Simulation summary

| Formula | Symmetry | Functional | Remark | Total spin moment [μB/formula unit] |
|---|---|---|---|---|
| Ti$_{3}$Nb$_{2}$CN$_{4}$ | R-3m, No. 166 | DFT-r2SCAN | - | 0.00 |
| Fe$_{2}$Ag$_{4}$GaSi | R-3m, No. 166 | DFT (LDA) | another spin order may be lower | 6.14 |
| NiY$_{2}$GeO$_{6}$ | R-3, No. 148 | PBEsol+U | another spin order may be lower | 2.0 |
| hexagonal dinickel phosphide | - | DFT-r2SCAN | - | 0.00 |
| Hf$_{3}$VS$_{8}$ | P-3m1, No. 164 | rVV10 | another spin order may be lower | 1.00 |
| ZnGa$_{2}$SiAs$_{4}$ | I-42m, No. 121 | DFT-HSE06 | - | 0.00 |
| Y$_{2}$Ti$_{3}$O$_{9}$ | P2$_{1}$/c, No. 14 | DFT-r2SCAN | - | 0.00 |
| MnFe2Al4 | R-3m | DFT-r2SCAN | - | 0.00 |
| La$_{2}$CuFeO$_{6}$ | P2$_{1}$/c, No. 14 | DFT-r2SCAN | - | 3.0 |
| NdZnPO | R-3m, No. 166 | DFT-HSE06 | 4f moments left out | 0.00 |
| MgVO$_{2}$ | Fd-3m, No. 227 | r²SCAN+U | - | 0.00 |
| Zr$_{4}$Ni$_{2}$In$_{5}$ | P2/m, No. 10 | DFT-PBE | - | 0.00 |
| K$_{2}$ZnMnF$_{7}$ | Imma, No. 74 | PBE+U | another spin order may be lower | 4.00 |
| Mo$_{3}$Mn$_{3}$Ir$_{3}$Si$_{2}$Ge | Imm2, No. 44 | DFT-r2SCAN | doubtful; another spin order may be lower | 6.21 |
| VPt$_{2}$S$_{6}$ | C2/m, No. 12 | r²SCAN+D3(BJ) | doubtful: the run may have ended in a false, metastable or unconverged electronic or spin state; another spin order may be lower | 1.02 |
| CrNi$_{2}$Al | P4/mmm, No. 123 | DFT-PBEsol | another spin order may be lower | 2.88 |